Simulation summary

At the HSE06 + spin-orbit coupling level, n-type carriers in ordered Mg$_{0.75}$Cd$_{0.25}$Se [P$\bar{4}$3m] shows a maximum power factor per unit relaxation time (PF/τ) at 300 K of 1.8 ×10¹⁰ W/(m K² s), a maximum power factor per unit relaxation time (PF/τ) at 600 K of 4.9 ×10¹⁰ W/(m K² s) and a maximum power factor per unit relaxation time (PF/τ) at 900 K of 8.7 ×10¹⁰ W/(m K² s).
According to PBEsol, Ga$_2$GdIr$_6$Y$_3$ [R3m] has a mass density of 13.55 g cm⁻³, an average nearest-neighbour interatomic distance of 2.689 Å, a unit-cell edge length a of 5.503 Å, a c-axis lattice parameter of 24.06 Å, an average nearest-neighbor distance around Y (CN = 16) of 3.148 Å and an average nearest-neighbor distance around Gd (CN = 16) of 3.149 Å.
According to r2SCAN+rVV10, Ag$_2$BaBiP [P4/nmm] has a principal component of the electric field gradient at the barium site of 3.94 ×10²¹ V/m², an EFG asymmetry parameter η at the Ba site of 0.00, a magnitude of e²qQ/h at the Ba site of 22.5 MHz, a highest Ba NQR frequency of 11.3 MHz, a principal component of the electric field gradient at the bismuth site of -54.9 ×10²¹ V/m² and an EFG asymmetry parameter η at the Bi site of 0.00.
At the PBEsol level, AgAlInLiS$_4$ [I$\bar{4}$] shows a K$_0$ of 53 GPa.